Calculated properties

Q: What does r2SCAN meta-GGA give for CaCu2AgAl2 (space group Cmmm)?
A: The distance between the nearest copper and aluminum atoms is 2.49 Å, the distance between the nearest silver and aluminum atoms is 2.76 Å and the distance between the nearest calcium and aluminum atoms is 3.08 Å.

Q: What does r2SCAN meta-GGA give for Sn3Zn3La2 (space group No. 47)?
A: The mean net atomic charge of La from Bader analysis is 1.29 e, the mean net atomic charge of Zn from Bader analysis is -0.28 e and the mean net atomic charge of Sn from Bader analysis is -0.59 e.